Calculated properties

When Fe$_{2}$InO (space group I4$_{1}$/amd) is calculated with r2SCAN (remark: not the ground state), the unit cell volume (Z = 4) is 268.8 Å³.

We ran PET-OMAD-S (machine-learned potential) on Ba$_{2}$LaTaO$_{6}$ (space group R$\bar{3}$) and found that its unit cell volume (hexagonal axes) is 483.9 Å³ and its number of atoms in the cell is 30.

When CoNiCu$_{3}$Al$_{5}$ (space group P4mm) is calculated with PBEsol, the volume of the unit cell is 122.9 Å³ and the number of atoms in the cell is 10.

When Sc$_{2}$HfGaC (space group P4/mmm) is calculated with OFR2, the conventional cell volume is 86.46 Å³, the number of formula units Z is 1 and the volume per atom is 17.29 Å³.

When GeSi3 (space group P21/m) is calculated with PBE, the unit cell volume is 340.0 Å³ and the number of formula units Z is 4.

We ran r2SCAN on MgV2O5 (space group Cmcm) and found that its conventional cell volume is 403.2 Å³, its number of formula units Z is 4 and its volume per atom is 12.60 Å³.

We ran r2SCAN on Ag$_{5}$Re$_{3}$O$_{12}$ (space group P321) and found that its volume of the unit cell (Z = 1) is 348.2 Å³.

We ran r2SCAN+rVV10 on Zr$_{2}$NbTc$_{3}$ (space group P$\bar{3}$m1) and found that its cell volume (6 atoms) is 101.3 Å³ and its volume per atom is 16.88 Å³.

We ran WC on Sr$_{4}$Al$_{3}$In (space group Pm) and found that its unit-cell volume is 286.7 Å³, its number of formula units Z is 1 and its volume per atom is 35.84 Å³.

We ran HSE06+D3 on tetragonal bismuth oxychloride (space group P4/nmm) and found that its conventional cell volume is 107.8 Å³ and its number of atoms in the cell is 6.

We ran r2SCAN+rVV10 on orthorhombic MgB$_{12}$C$_{2}$ and found that its conventional cell volume (Z = 4) is 433.8 Å³.

When Na$_{2}$YSe$_{2}$F (space group Cmmm) is calculated with PBEsol, the unit cell volume (Z = 2) is 283.3 Å³.

We ran PBEsol on K$_{2}$HfF$_{4}$BrCl (space group Cm) and found that its volume of the unit cell (18 atoms) is 390.1 Å³.

When BiTe (space group Fm-3m) is calculated with r2SCAN+rVV10, the unit cell volume (Z = 4) is 266.6 Å³.

When Rb$_{2}$Se$_{2}$ (space group P$\bar{6}$2m) is calculated with r2SCAN+rVV10, the conventional cell volume is 457.6 Å³, the number of atoms in the cell is 12 and the volume per atom is 38.13 Å³.

We ran N12 on ThSi2-type YSi2 (space group I41/amd) and found that its unit-cell volume (Z = 4) is 213.5 Å³.

We ran PBE on hexagonal germanium dioxide and found that its conventional cell volume (9 atoms) is 129.6 Å³.

When ScSb$_{3}$SeTe$_{5}$ (space group R3m) is calculated with rVV10, the unit cell volume (hexagonal axes) is 965.0 Å³ and the number of formula units Z is 3.

We ran PBEsol on InAlSb$_{2}$ (space group P3m1) and found that its volume of the conventional unit cell (4 atoms) is 126.2 Å³ and its volume per atom is 31.55 Å³.

When BiPdTe (space group P$\bar{3}$m1) is calculated with r2SCAN+rVV10, the cell volume is 153.1 Å³ and the number of atoms in the cell is 6.

When LaPtIn$_{4}$Ga$_{2}$ (space group P4/mmm) is calculated with PBEsol, the unit cell volume is 178.1 Å³, the number of formula units Z is 1 and the volume per atom is 22.26 Å³.

We ran HSE06 on Sr$_{3}$LiPd$_{3}$ (space group Cmcm) and found that its cell volume is 723.1 Å³ and its number of atoms in the cell is 28.

We ran r2SCAN+rVV10 on C$_{4}$H$_{8}$Cl$_{2}$NpO$_{3}$ (space group C2/c) and found that its conventional cell volume (Z = 4) is 849.6 Å³ and its volume per atom is 11.80 Å³.

We ran r2SCAN on LiB$_{3}$O$_{5}$ (lithium triborate) (space group C2) and found that its volume of the conventional unit cell is 262.1 Å³, its number of formula units Z is 4 and its volume per atom is 7.280 Å³.

When In$_{3}$B$_{5}$N$_{8}$ (space group P3m1) is calculated with r2SCAN+D3(BJ), the volume of the unit cell (Z = 1) is 181.6 Å³ and the volume per atom is 11.35 Å³.

We ran rigid-ion Morse (force field) on ZrGeSi$_{2}$O$_{8}$ (space group Pm) and found that its unit-cell volume is 116.3 Å³ and its number of atoms in the cell is 12.

When Tl$_{2}$CuCdCl$_{5}$ (space group Cmc2$_{1}$) is calculated with r2SCAN+rVV10, the volume of the unit cell (36 atoms) is 917.3 Å³.

We ran r2SCAN+rVV10 on AlTaWO$_{7}$ (space group P2$_{1}$/c) and found that its unit-cell volume is 852.8 Å³ and its number of formula units Z is 8.

We ran PBE on CsNdTi2O6 (space group P4/mmm) and found that its unit cell volume is 126.7 Å³ and its number of atoms in the cell is 10.

When AgAl5 (space group P2/m) is calculated with EAM (force field), the conventional cell volume is 99.88 Å³ and the number of atoms in the cell is 6.

When BaCaZr2O6 (space group Imm2) is calculated with MACE-MPA-0 (machine-learned potential), the unit cell volume is 289.9 Å³ and the number of formula units Z is 2.

We ran PBEsol on InZnSb (space group R3m) and found that its volume of the conventional unit cell (hexagonal axes) is 221.8 Å³ and its number of atoms in the cell is 9.